First-principles data

| crystal | symmetry | theory | cell volume V (Z = 2) [Å³] |
|---|---|---|---|
| Ta<sub>2</sub>Pt<sub>3</sub> | I4/mmm, tetragonal | PBEsol | 157.3 |